Calculated properties

Formula & Symmetry & System & Method & Calculated energy gap [eV] & experiment \\
\hline
wurtzite CdSe & P6$_3$mc & +1% equibiaxial strain in (10$\bar{1}$0), other strain components zero & HSE06 hybrid DFT & 1.5 & unstrained CdSe (hexagonal, P63mc): band gap = 1.8 eV \\
rhombohedral BiFeO$_3$ & R3c & - & HSE06 hybrid DFT & 3.3 & - \\